Al4As2Se3 (space group Cc, monoclinic) was studied in r2SCAN+rVV10, where its volume of the conventional unit cell (Z = 4) equals 861.5 Å³. Within DFT-r2SCAN, TaSi3C2Ge2 (space group P-4m2, tetragonal) is found to have a unit cell volume of 116.7 Å³ and a number of atoms in the cell of 8. Within DFT-PBEsol, Ta2Co3Ru (space group R-3m, rhombohedral) is found to have a unit cell volume (hexagonal axes, Z = 3) of 232.9 Å³. Within DFT-r2SCAN, SrTlAlTeSe3 (space group Aem2, orthorhombic) is found to have a cell volume V (28 atoms) of 882.2 Å³.